DFT results

crystal, space group, functional, DOS(EF) [per eV per atom]
V6SnSi, Pm-3, r²SCAN, 1.05
La4Ni3O10, I4/mmm, r2SCAN+U, 0.10
La2Rh3AuSb4, P-4m2, r²SCAN, 0.39
SmNiAs, P-6m2, r²SCAN, 0.55
Zr2NbGe6, C222, r²SCAN, 0.29
Y5Ru19P12, P-62m, r²SCAN, 0.42
Pr2CBr, P6_3/mmc, r²SCAN, 0.40
CeMgNi4, F-43m, r²SCAN, 0.28
SrMgNiZn2, Imm2, r²SCAN, 0.53
Sc2InSn2, P4/mbm, r²SCAN, 0.62
C14 Laves phase Na2Ba, P63/mmc, r²SCAN, 0.70
SrMgNiGa, R3m, r²SCAN, 0.51
TiW3B4, Pmm2, r²SCAN, 0.34
MoCoNi6, Amm2, r²SCAN, 0.83
Ba2Ag3Au4In, P-4m2, r²SCAN, 0.32
ScMo2, Fd-3m, r²SCAN, 1.01
Th3Ga2, P4/mbm, r²SCAN, 1.01
Y3Pd3Ga2, Cmcm, r²SCAN, 0.73
Nb5Pt4Au, P4/mmm, r²SCAN, 0.58
ScZr4Pd5, P4/mmm, r²SCAN, 0.88
La3WC3, Cmcm, r²SCAN, 0.26
CuZn6Ga2, Immm, r²SCAN, 0.30
CaLaIn, P3m1, r²SCAN, 0.13
LaScZn, P4/nmm, r²SCAN, 0.77